{"formula": "ZnAu2PtBa8", "sg": "P2/m, monoclinic", "xc": "r2SCAN meta-GGA", "ηQ(Zn)": 0.98, "absolute value of eQV_zz/h at the zinc nucleus [MHz]": 5.27, "highest NQR transition frequency for Zn [MHz]": 1.40}
{"formula": "Cd8SSe2Te5", "sg": "Pmm2, orthorhombic", "xc": "r2SCAN meta-GGA", "heat of formation [eV per atom]": -0.6}
{"formula": "SnCr3S8", "sg": "R-3m, rhombohedral", "xc": "r2SCAN meta-GGA", "shear modulus [GPa]": 22.6, "elastic modulus [GPa]": 57.9, "Poisson ratio (ν)": 0.28, "ρ [g cm⁻³]": 3.69, "hydrostatic bulk modulus [GPa]": 43.6, "universal anisotropy factor AU": 0.27}
{"formula": "Pb8ScZr7", "sg": "Cm, monoclinic", "xc": "PET-OMAD-S (machine-learned potential)", "ΘD (elastic) [K]": 197.3}
{"formula": "Al5Au2Y", "sg": "Immm, orthorhombic", "xc": "r2SCAN meta-GGA", "g(EF) [per eV per atom]": 0.26}
{"formula": "Cu5Si (pentacopper silicide)", "sg": "C2/m, monoclinic", "xc": "RPA@r2SCAN", "heat of formation [eV per atom]": 0.0}
{"formula": "ScAgP2S6", "sg": "P-31c, trigonal", "case": "Se(S) center, under the most favorable growth conditions for the defect", "xc": "r2SCAN+rVV10 with HSE06 band edges", "formation energy with the Fermi level at midgap [eV]": 0.03}
{"formula": "GaNaPH", "sg": "P3m1, trigonal", "xc": "r2SCAN meta-GGA", "pressure coefficient of the band gap dE_g/dP [meV/GPa]": 24.1, "calculated slope of Eg versus the natural logarithm of volume [eV]": -0.84, "calculated logarithmic volume derivative of the minimum direct bandgap [eV]": -4.48, "hydrostatic bulk modulus [GPa]": 34.7}
{"formula": "SrCu2F8", "sg": "I422", "case": "electrons", "xc": "r2SCAN with spin–orbit coupling", "remark": "The electrons are so heavy that they may hop rather than move in bands, which the calculation assumes", "Seebeck coefficient (1e+18 cm⁻³ doping, 300 K) [μV/K]": -751, "Seebeck coefficient (1e+19 cm⁻³ doping, 300 K) [μV/K]": -553, "Seebeck coefficient (1e+20 cm⁻³ doping, 300 K) [μV/K]": -355, "Seebeck coefficient (1e+21 cm⁻³ doping, 300 K) [μV/K]": -160}
{"formula": "BaSiP2O8", "sg": "C2/m, monoclinic", "case": "Ga(Si) center, 1 out of 4", "xc": "MVS", "calculated largest gap near EF [eV]": 6.616, "calculated energy of the lowest unoccupied state relative to the highest occupied state [eV]": 0.000}
{"formula": "Ca5Ga2Ge5", "sg": "C2/m", "xc": "r2SCAN meta-GGA", "Ca 3d contribution to N(EF) in states per eV per Ca atom": 0.27, "Ga 4s contribution to N(EF) in states per eV per Ga atom": 0.015, "Ga 4p contribution to N(EF) in states per eV per Ga atom": 0.33, "Ge 4s contribution to N(EF) in states per eV per Ge atom": 0.012, "Ge 4p contribution to N(EF) in states per eV per Ge atom": 0.34}
{"formula": "YCuZn3", "sg": "Cmcm", "xc": "r2SCAN meta-GGA", "bare Drude plasma energy [eV]": 6.40, "minimum unscreened plasma energy over polarizations [eV]": 5.81, "energy of the lowest-lying plasmon [eV]": 12.97, "Q_LSP (−ε′/ε″) at 633 nm": 1.9, "solar absorptance at zero transmittance [%]": 25, "T_vis of a 10 nm film [%]": 49}